First-principles data

Crystal, Space group, Method, Largest lasting moment of a d shell in the paramagnet [μB], Largest instantaneous moment of a d shell [μB], Mass enhancement of the quasiparticles
monoclinic MgRuO₄Cl, C2/m, PBEsol+DMFT, 0.499, 1.707, 1.343
trigonal Hf₂Ti₃N₄, P3̄m1, PBEsol+DMFT, 0.165, 1.518, 1.181